First-principles data

## CaGeSiO5 (C2/c), Si_Ge
r2SCAN with HSE06 band edges results
number of unpaired electrons per defect of charge +1: 1
number of unpaired electrons per defect of charge 0: 0.00

## PdPt5As (P4/mmm)
r2SCAN meta-GGA results
σ_abs/V for a small spherical nanoparticle in water at λ = 400–700 nm: 15 μm²/μm³
σ_abs/V for a small spherical nanoparticle in water at λ = 700–1350 nm: 4.0 μm²/μm³

## BaRuV2O8 (P-3m1)
DFT (PBEsol) results
transverse acoustic velocity vT in polycrystalline form: 2.610 km s⁻¹
θD^el: 350.5 K

## Ba2FeTaO6 (P4/mmm), S_O (next to 2 Ta), 1-in-24 replacement
DFT (PBEsol) results
remark: not the ground state; doubtful
net spin magnetisation per cell: 16.91 Bohr magnetons

## (101)-oriented NiGe contact on (111)-oriented germanium, with indium substituted for germanium at the interface, sheet concentration of 1.79×10¹⁴ atoms/cm²
r2SCAN meta-GGA results
remark: an idealized interface; this method failed its lab check
energy of the impurity replacing Ge in the third atomic layer of NiGe with respect to the main interface site: 0.35 eV
energy at the Ge site in bulk NiGe relative to the main interface site: 0.70 eV

## PrGa4 (Imma)
r2SCAN meta-GGA results
atomic volume: 20.0 Å^3/atom

## CaNiGeN (P4/nmm)
r2SCAN+DMFT at 600 K results
smaller of the magnetic-ion shares of the valence and conduction band edge states in DMFT, taken as 0 when no gap exists or a wide band sets it: 0.00 %

## SiN2 (Pa-3), +1% uniaxial strain along [111]
DFT (PBEsol) results
static dielectric constant ε0: 11.2

## CuSBr (P-3m1)
r2SCAN+rVV10 results
closest S–S contact distance: 2.00 angstrom
first-neighbor distance r(Cu–S): 2.41 angstrom
first-neighbor distance r(Cu–Br): 2.57 angstrom

## ScRh6As4 (P-6m2)
r2SCAN meta-GGA results
average Bader volume of Sc: 11.4 Å3
average Bader volume of Rh: 15.9 Å3
average Bader volume of As: 15.1 Å3

## YbMgH4 (Cmc21)
r2SCAN shifted to the HSE06 gap results
long-wavelength limit of the optical refractive index n∞: 2.43
optical permittivity ε_opt: 5.88
optical constant n at 589 nm: 3.58
Δn(λ → ∞): 0.046
birefringence Δn at 589 nm: 0.356
threshold energy for direct absorption of 1 per micrometer: 2.06 eV

## Ca3GeN3 (R-3), electrons
HSE06 + spin-orbit coupling results
maximum S²σ/τ at 300 K: 3.9 ×10¹⁰ W/(m K² s)
maximum S²σ/τ at 600 K: 10 ×10¹⁰ W/(m K² s)
maximum S²σ/τ at 900 K: 16 ×10¹⁰ W/(m K² s)

## AgBiCl4 (021) surface (C2/c)
r2SCAN meta-GGA results
surface formation energy: 0.13 J/m²

## Ni3AsSe (Pmc21)
r2SCAN meta-GGA results
product of resistivity and electron mean free path along the least favourable axis: 30.4 ×10⁻¹⁶ Ω m²

## Fm-3m Pd(111) on P63/mmc Al5C3N(0001)
r2SCAN+rVV10 with HSE06 band edges results
remark: this method failed a lab check: a barrier's change between two metals on one substrate
barrier height ΦBn: 1.16 eV
barrier height ΦBp: 1.14 eV

## In2Te3 (P61)
r2SCAN+rVV10 shifted to the HSE06 gap results
theoretical absorption edge offset above Eg: 0.30 eV
threshold energy for direct absorption of 10 per micrometer: 2.18 eV
linear absorption coefficient (direct transitions, 589 nm): 7.3 per μm
maximum theoretical PV efficiency for a 0.5-micrometer-thick absorber (direct absorption only): 22.1 %

## Ca on 6H-SiC (000-1)
r2SCAN meta-GGA results
interfacial energy per unit area (γ_int): 0.92 J/m²

## CdSc2O4 (Pnma)
r2SCAN meta-GGA results
atomic volume: 12.7 Å^3/atom

## La2Pd3ZnSi4 (P-4m2)
r2SCAN meta-GGA results
product of resistivity and electron mean free path along the least favourable axis: 38.6 ×10⁻¹⁶ Ω m²

## TlAl7P8S32 (P-4)
HSE06+D3 results
density ρ: 2.69 g/cm^3

## GdYS2F2 (P4mm)
r2SCAN meta-GGA results
first-neighbor distance r(Y–F): 2.45 angstrom
first-neighbor distance r(Gd–F): 2.47 angstrom
first-neighbor distance r(Y–S): 2.82 angstrom
first-neighbor distance r(Gd–S): 2.83 angstrom

## BaSc2S4 (Cmcm)
r2SCAN shifted to the HSE06 gap results
long-wavelength limit of the optical refractive index n∞: 2.52
optical permittivity ε_opt: 6.37
optical constant n at 589 nm: 2.74
Δn(λ → ∞): 0.080
birefringence Δn at 589 nm: 0.104
threshold energy for direct absorption of 1 per micrometer: 2.46 eV

## Co3AlO6 (C2/m)
r2SCAN+U results
first-neighbor distance r(Co–O): 1.80 angstrom
first-neighbor distance r(Al–O): 1.85 angstrom

## Sr3Al2P4 (C2/c), Al_P, Wyck. 8f, x/a = 0.12, y/b = 0.32, z/c = 0.02
r2SCAN with HSE06 band edges results
no-phonon line energy for hole trapping by the defect in charge state -1: 1.08 eV
lattice reorganization energy λ (h⁺ capture, initial q = -1): 0.35 eV
average phonon energy ⟨ħω⟩ for hole trapping at a defect of charge -1: 31 meV
lower bound on the HR factor for hole capture at charge -1: 11.3
classical energy barrier for hole capture by multiphonon emission at charge -1: 0.38 eV
PL peak position for radiative hole capture by the -1 charge state: 0.73 eV